First-principles data

AuSn5P4 in I4/mmm | r2SCAN | unit cell volume (20 atoms): 435.2 Å³
Sr2CuF6 in Cmce | r2SCAN+U+rVV10 | volume of the unit cell: 528.1 Å³ | number of atoms in the cell: 36
LuNb3O6 in P63/mcm | r2SCAN | cell volume (Z = 2): 250.4 Å³ | volume per atom: 12.52 Å³
CrB-type YGe in Cmcm | PET-OMAD-S (machine-learned potential) | cell volume V: 176.3 Å³ | number of atoms in the cell: 8
stannite Cu2CdSiTe4 in I-42m | MACE-MPA-0 (machine-learned potential) | volume of the conventional unit cell: 465.3 Å³ | number of atoms in the cell: 16
NiCuTe in P4/nmm | r2SCAN+rVV10 | volume of the unit cell (6 atoms): 94.22 Å³
Na2CuCrF6 in Pnnm | PBE+U | unit cell volume: 279.4 Å³ | number of formula units Z: 2 | volume per atom: 13.97 Å³
molybdenum(IV) selenide in Pa-3 | HISS | cell volume V: 249.2 Å³ | number of atoms in the cell: 12
In4SbBi3 in Pmma | PBE | cell volume V: 490.6 Å³ | number of formula units Z: 2
thallium(I) metaborate in P41 | r2SCAN+rVV10 | conventional cell volume (32 atoms): 491.8 Å³
silicon tetrahydride in I-43m | rVV10 (remark: doubtful: two programs disagree under rVV10) | volume of the unit cell: 127.1 Å³ | number of atoms in the cell: 10
mercury(II) sulfide in P3m1 | Stillinger-Weber (force field) | unit cell volume: 1006 Å³ | number of formula units Z: 20
MgCd6Se6Te in R3m | PET-OMat-S+D3(BJ) (machine-learned potential) | unit cell volume (hexagonal axes): 1227 Å³ | number of formula units Z: 3 | volume per atom: 29.21 Å³
zinc-blende cadmium(II) telluride | mBEEF | volume of the conventional unit cell: 283.3 Å³ | number of atoms in the cell: 8
FeBe2 in Fd-3m | r2SCAN | unit cell volume (24 atoms): 207.8 Å³ | volume per atom: 8.660 Å³
Y2Te5O13 in P-1 | r2SCAN+rVV10 | volume of the unit cell: 603.2 Å³ | number of formula units Z: 2
Be3HgO4 in Amm2 | MACE-MPA-0 (machine-learned potential) | volume of the conventional unit cell: 162.6 Å³ | number of atoms in the cell: 16
MgLi in R-3m | PBEsol | volume of the conventional unit cell (hexagonal axes): 125.3 Å³ | number of atoms in the cell: 6
CsRb2MnO4 in I-4 | PET-OMat-S (machine-learned potential) | cell volume V: 387.5 Å³ | number of formula units Z: 2 | volume per atom: 24.22 Å³
KBa3Pb3Cl13 in R3 | r2SCAN | unit cell volume (hexagonal axes): 1972 Å³ | number of formula units Z: 3
CaNi2Cu3 in Cmmm | r2SCAN | conventional cell volume (12 atoms): 168.6 Å³
TaAu in Pmma | r2SCAN+SOC | cell volume (4 atoms): 68.66 Å³
dimagnesium silicide in Fm-3m | MACE-MPA-0 (a learned potential that was trained on PBE), at its own relaxed structure and not DFT's | unit cell volume: 255.2 Å³ | number of formula units Z: 4
Zr4NiCu in I422 | mBEEF | cell volume: 219.9 Å³ | number of atoms in the cell: 12